Computed values

| Compound | Space group | Case | Theory | Remark | Result |
|---|---|---|---|---|---|
| iridium bismuth phosphide (IrBiP) | P2₁/c, #14 | electron transport | r2SCAN with spin–orbit coupling | The undoped crystal's own electrons and holes change the coefficient by 10 μV/K or more up to 10¹⁸ per cm³ at 300 K, up to 10¹⁹ at 600 K and up to 10²⁰ at 900 K, and the second set's often at heavier doping and lower temperature too. Those values, of which some even have their sign reversed, hang on the gap, and on giving electrons and holes the same relaxation time. r2SCAN usually makes a gap too narrow. HSE06 gives these bands a gap of 0.44 eV | maximum PF/τ at 300 K 8.1 ×10¹⁰ W/(m K² s); maximum PF/τ at 600 K 26 ×10¹⁰ W/(m K² s); maximum PF/τ at 900 K 44 ×10¹⁰ W/(m K² s) |
| B2 ScMg | Pm-3m | - | r2SCAN meta-GGA | the magnetic order is undecided | max. atomic moment 0.19 μB; μ_0M 0.00 T; Fermi-level spin polarization magnitude 0.00 %; FM stabilisation energy against the most favourable competing order -1 meV per magnetic atom |
| nickel silicide (NiSi₂) | Fm3̄m, #225 | +2% biaxial strain in the (001) plane | MACE-MPA-0 (machine-learned potential) | - | minimum optical phonon frequency ω_min at the Γ point (imaginary modes negative) 248.2 cm-1 |
| W-Mo compound W₅Mo₄ | I4/mmm, #139 | (101) face, 11.9 Å film | HSE06 hybrid DFT | doubtful: it includes the strain energy of another functional's geometry | surface formation energy 4.00 J m-2 |
| CuTb₂Ge₄O₁₂ | P1̄, #2 | (110) face, O-terminated, with GeO, O and O beneath, from the bulk band edges | HSE06 hybrid DFT | 4f levels left out | surface ionization potential (IP) 8.07 eV |
| Zr4RuCu | Cmmm | -1% biaxial strain in the (100) plane | r2SCAN meta-GGA | - | DOS within ~0.2 eV of E_F 0.587 states/eV per atom; strain-induced change in total energy 2.438 meV per atom; direction-averaged in-plane stress σ_ip (positive for tension) -1.954 GPa |
| lithium mercury indium telluride (Li₃Hg₂In₃Te₈) | P4̄, #81 | - | r2SCAN meta-GGA | - | minimum optical phonon frequency ω_min at the Γ point (imaginary modes negative) 19.47 cm-1 |
| amorphous Zr₁₄.₁Hf₁₃.₈Al₇.₄O₆₀.₁N₄.₅ | - | - | r2SCAN+rVV10 | a learned potential made the glass | harmonic vibrational heat capacity per unit mass at 500 K 0.443 kJ/(kg K); harmonic vibrational heat capacity per unit mass at 600 K 0.459 kJ/(kg K) |
| AgCmTe2 | P-421m | - | r2SCAN+rVV10 shifted to the HSE06 gap | - | n_∞ 3.11; ε_inf 9.70; refractive index at a wavelength of 589 nm 4.01; long-wavelength birefringence 0.075; double refraction for 589 nm light 0.135; direct absorption edge (α = 1 μm⁻¹) 1.92 eV |
| ScRhIrZn | F-43m | - | r2SCAN meta-GGA | - | partial DOS of Sc 3d states at E_F per eV and Sc atom 0.37; partial DOS of Rh 4d states at E_F per eV and Rh atom 0.42; partial DOS of Ir 5d states at E_F per eV and Ir atom 0.41; partial DOS of Zn 3d states at E_F per eV and Zn atom 0.012 |
| PaON | F4̄3m, #216 | - | r2SCAN with spin–orbit coupling | - | valence-band spin splitting 290 meV; conduction band spin-splitting energy 0.00 meV |
| praseodymium manganese silicide (PrMn₂Si₂) | I4/mmm, #139 | (104) face | r2SCAN meta-GGA | - | surface formation energy 1.36 J m-2 |
| ScPtIn | P-62m | - | r2SCAN meta-GGA | - | Tc with μ* = 0.10 4.1 K; Tc with μ* = 0.16 2.1 K |
| C₁₀H₁₄ | P2₁/c, #14 | - | r2SCAN+rVV10 | - | theoretical bandgap energy 3.99 eV |
| amorphous Te-As-Sb (7 at.% As and 7 at.% Sb, balance Te) | - | - | r2SCAN with HSE06's shift | a learned potential made the glass | refractive index (1550 nm) 4.953 |
| TiTeSe4 | Imma | - | r2SCAN with spin–orbit coupling | - | valence-band spin splitting 0.00 meV; α (VB spin splitting) 0.00 eV Å; conduction band spin-splitting energy 0.00 meV; conduction-band spin-splitting coefficient α 0.00 eV Å |